Calculated properties

MACE-MPA-0 (machine-learned potential) predicts that ordered NaSe$_{0.75}$S$_{0.25}$ (space group P3m1, #156) has a unit-cell volume of 204.7 Å³ and a number of atoms in the cell of 8. LDA predicts that C$_3$H$_{12}$AlN (space group R3m, #160) has a cell volume V (hexagonal axes, 51 atoms) of 428.7 Å³. rev-vdW-DF2 gives hcp In (space group P6$_3$/mmc, #194) a volume of the unit cell of 55.08 Å³, a number of atoms in the cell of 2 and a volume per atom of 27.54 Å³. MACE-MPA-0 (machine-learned potential) gives LiCuSn$_2$ (space group P$\bar{3}$m1, #164) a cell volume V of 85.28 Å³, a number of atoms in the cell of 4 and a volume per atom of 21.32 Å³. BLYP predicts that SrAuSi3 (space group I4mm) has a unit cell volume (10 atoms) of 210.8 Å³ and a volume per atom of 21.08 Å³. r²SCAN gives Na$_2$CrMoS$_4$ (space group P2/c, #13) a unit-cell volume (16 atoms) of 290.7 Å³. PET-MAD-S 1.6 (machine-learned potential) gives Zr$_2$Ir (space group I4/mcm, #140) a cell volume of 244.1 Å³ and a number of atoms in the cell of 12. r²SCAN predicts that Ca2Ag2SiO5 (space group P-1) has a conventional cell volume (Z = 2) of 311.0 Å³. AM05 gives Pt a unit cell volume (4 atoms) of 59.59 Å³ and a volume per atom of 14.90 Å³. PBEsol gives Bi$_2$InGaO$_6$ (space group P$\bar{6}$m2, #187) a unit cell volume of 143.9 Å³ and a number of atoms in the cell of 10. MACE-MPA-0 (machine-learned potential) predicts that TaNb3P4 (space group R-3m) has a unit cell volume (hexagonal axes) of 362.6 Å³ and a number of formula units Z of 3. PBEsol gives Ag2Pt5 (space group I4/mmm) a volume of the conventional unit cell of 215.9 Å³ and a number of atoms in the cell of 14.